r2SCAN meta-GGA gives SnRh4Mn2Ge (space group P4/nmm, no. 129) a conventional cell volume (16 atoms) of 232.3 Å³.
r2SCAN meta-GGA predicts that Ga3ZnCa2 (space group Cm, no. 8) has a conventional cell volume (Z = 2) of 248.9 Å³ and a volume per atom of 20.74 Å³.
MACE-MPA-0+D3(BJ) (machine-learned potential) predicts that WMoS2Te2 (space group P-6m2, no. 187) has a conventional cell volume (6 atoms) of 124.7 Å³.
PBE+D3 predicts that Bi2ZnB2O7 (space group Pba2) has a conventional cell volume (Z = 4) of 588.0 Å³.
r2SCAN meta-GGA gives FeTa4P (space group P4/nbm, no. 125) a conventional cell volume of 186.8 Å³ and a number of atoms in the cell of 12.
optB88-vdW gives cubic EuF2 a conventional cell volume (12 atoms) of 197.6 Å³.
rVV10 gives Ta2CSe2 (space group C2/m, no. 12) a conventional cell volume of 179.2 Å³, a number of atoms in the cell of 10 and a volume per atom of 17.92 Å³.
DFT (PBE) gives NbCo2 (space group P63/mmc) (remark: doubtful) a conventional cell volume (Z = 4) of 153.6 Å³ and a volume per atom of 12.80 Å³.
DFT (PBEsol) gives BiAuLiCs (space group Ama2, no. 40) a conventional cell volume of 556.8 Å³ and a number of formula units Z of 4.
HSE06 hybrid DFT gives ZnAl2SnAs4 (space group I-42m) a conventional cell volume of 386.6 Å³ and a number of formula units Z of 2.
r2SCAN+rVV10 gives ZnAu3GaSe4 (space group P2) a conventional cell volume (9 atoms) of 216.7 Å³ and a volume per atom of 24.08 Å³.
HSE06 hybrid DFT predicts that Ag3AsO4 (space group P-43n) has a conventional cell volume (16 atoms) of 237.1 Å³ and a volume per atom of 14.82 Å³.